DFT results

| compound | symmetry | functional | remark | ratio of bulk to shear moduli (K/G) | v$_l$ [km/s] | speed of sound (transverse waves) [km/s] | Debye-averaged speed of sound [km/s] | Θ$_D$ [K] | minimal lattice thermal conductivity (k$_{min}$) [W/m-K] |
|---|---|---|---|---|---|---|---|---|---|
| Sr$_3$Zn$_2$Sb$_4$ | No. 12 | r2SCAN+rVV10 | metallic, and in good metals electrons carry most of the heat | 1.71 | 3.69 | 2.11 | 2.35 | 226 | 0.46 |